* monoclinic Fe₆CoRu₂Rh₂Ga [P2/m]: r2SCAN meta-GGA largest site-resolved magnetic moment 3.22 μ_B, spontaneous magnetization 1.77 T, magnitude of the spin polarisation P at the Fermi energy 38 %, ferromagnetic stabilization energy relative to the lowest competing magnetic order 65.6 meV per magnetic atom
* monoclinic Ca₃N₄ [C2/m]: r2SCAN meta-GGA volume 15 Å³ per atom